r²SCAN gives NiRu on amorphous SiO2 (remark: a learned potential made the glass) a WF_eff of 4.247 eV, a Φm of the separated electrode of 4.516 eV and a rigid work of separation of 0.750 J/m^2.
r²SCAN+U+rVV10 gives Na₂CeTiCl₈ (P2/m, #10) a volume of 25.9 Å³/atom.
r²SCAN gives AgPtSbO₆ (P3̄1c, #163) a ρλ product along the least favorable axis of 141 ×10⁻¹⁶ Ω m².
r²SCAN+SOC predicts that the (010) surface of SrZnSn2 (P21/m) (4.5 Å film) (remark: doubtful: it includes the strain energy of another functional's geometry) has a surface formation energy of 0.63 J/m^2.
LAK gives Mo₃W₃Ge₂ (R32, #155) (1 + 1 superlattice) a volume of 15.6 Å³/atom.
r²SCAN+rVV10 with HSE06 band edges predicts that Si(111) [Fd3̄m] on top of InGaO₃(0001) [P6₃/mmc] has a valence band offset Ev(film) − Ev(substrate) of 2.95 eV and a conduction band offset Ec(film) − Ec(substrate) of 0.77 eV.
HSE06 predicts that TiW (P2₁/m, #11) has a volume of 16.1 Å³/atom.
LDA predicts that CdSiN₂ (I4̄2d, #122) (at 15 GPa) has a frequency of the lowest Γ-point optical mode (negative values denote imaginary frequencies) of 130.2 cm-1, a mean clamped-ion dielectric constant of 5.550, a directionally averaged long-wavelength refractive index of 2.356 and a linear birefringence (e-ray index minus o-ray index) of -0.069.
r²SCAN gives Cs₂Te₂ (Pbam, #55) a net spin moment of 0.00 μB per atom.
r²SCAN gives Sr(BrO₃)₂ (Cc, #9) a nearest-neighbour Br–O distance of 1.65 angstrom and a nearest-neighbour Sr–O distance of 2.52 angstrom.
r²SCAN+rVV10 shifted to the HSE06 gap gives PbZnBr4 (I41/amd) a direct absorption onset at α = 1 μm⁻¹ of 4.24 eV, a theoretical excess of the optical onset over the energy gap of 0.01 eV, a direct absorption onset at α = 10 μm⁻¹ of 4.31 eV, an α at 589 nm (direct transitions only) of 0.00 per μm and a maximum theoretical PV efficiency for a 0.5-micrometer-thick absorber (direct absorption only) of 0.0 %.
r²SCAN+U predicts that Mg₅Ni₃O₈ (R3̄m, #166) (remark: without LO-TO splitting) has a maximum zone-center phonon frequency (no LO-TO splitting) of 579 cm-1.
r²SCAN gives a fluorine dopant on an oxygen site next to a strontium dopant on a lanthanum site in A-La₂O₃ a complex binding energy (F_{O}• + Sr_{La}′ ⇌ (F_{O}-Sr_{La})×, energy cost of separating the pair) of 0.22 eV.
r²SCAN gives Na₅Dy₄Si₄O₁₆F (I4̄, #82) a single-axis rms displacement u_rms (Na, 298 K) of 0.126 angstrom, a single-axis rms displacement u_rms (Dy, 298 K) of 0.066 angstrom, a single-axis rms displacement u_rms (Si, 298 K) of 0.065 angstrom, a single-axis rms displacement u_rms (O, 298 K) of 0.089 angstrom and a single-axis rms displacement u_rms (F, 298 K) of 0.101 angstrom.
r²SCAN predicts that Sc6Pd3LiAg2 (Immm) has a formation energy of -0.55 eV/atom.
r²SCAN gives MgGa₂GeO₆ (C2/c, #15) an energy above hull (E_hull) of 126 meV per atom, a cohesive energy of 4.93 eV/atom and a theoretical density of 4.69 g/cc.